First-principles data

Formula; Space group; System; Method; Remark; Result
GaScIn2N4; I4/mmm, No. 139; at a pressure of 8 GPa; r²SCAN; -; lowest q = 0 optical phonon frequency ν_opt (minus sign if imaginary) -106.3 cm^-1
Sr2MgBiSb; Cmc2_1, No. 36; -; r²SCAN+rVV10 and r²SCAN; -; "highest longitudinal piezoelectric constant e 0.46 C m⁻²; max. longitudinal piezo coefficient d 20.9 pC/N; largest piezoelectric shear constant d 30.7 pC/N; magnitude of d_h 5.5 pC/N; maximum longitudinal piezoelectric voltage coefficient 141 mV m/N; largest squared thickness coupling factor 4.0 %"
SrBi2O6; P-31m, No. 162; vacant O site (VO); DD-RSH-CAM; -; "double donor level (2+/+) above E_v 2.72 eV; double donor level (2+/+) below E_c 1.35 eV; donor level (+/0) above E_v 3.20 eV; donor level (+/0) below E_c 0.87 eV; acceptor level (0/-) above E_v 3.51 eV; acceptor level (0/-) below E_c 0.57 eV"
B3S3Br3; P2_1/c, No. 14; -; r²SCAN+rVV10; -; CBM effective mass 3.30 m₀
O; Cmcm; at 3 GPa; LDA; without LO-TO splitting; top zone-centre optical mode 1615 cm^-1
MgZr2O5; Cmcm, No. 63; hole transport; r²SCAN + SOC; -; "Seebeck coefficient at 300 K and a carrier concentration of 1e+18 cm⁻³ 678 μV K⁻¹; Seebeck coefficient at 300 K and a carrier concentration of 1e+19 cm⁻³ 480 μV K⁻¹; Seebeck coefficient at 300 K and a carrier concentration of 1e+20 cm⁻³ 284 μV K⁻¹; Seebeck coefficient at 300 K and a carrier concentration of 1e+21 cm⁻³ 111 μV K⁻¹"
Sc3GeS2; P-3m1; -; r²SCAN+D3(BJ)-ATM+SOC; -; volume 18.7 A^3/atom
Na2Li(NH2)3; P4_2/m, No. 84; -; r²SCAN; -; "formation energy relative to the convex hull 0.0 meV per atom; energy of cohesion 3.15 eV per atom; density 1.61 g/cm³"
Ti2PtAl3; Cmmm, No. 65; -; HSE06; -; lowest q = 0 optical phonon frequency ν_opt (minus sign if imaginary) 115.2 cm^-1
Zr8Rh3Cu; P4/mmm, No. 123; -; r²SCAN; -; volume 19.3 A^3/atom
RhSbAs; P21/c; Rh vacancy; r²SCAN with HSE06 band edges; further charges may be stable; "acceptor level (0/-) above E_v 0.43 eV; acceptor level (0/-) below E_c 0.16 eV"
MnCo3Si4; R3, No. 146; -; r²SCAN; -; bulk modulus K 229 GPa